Task: estimate the r2SCAN+rVV10 result for monoclinic AgGaHgSe3 (No. 9).
Answer: total magnetic moment per atom 0.0 μB/atom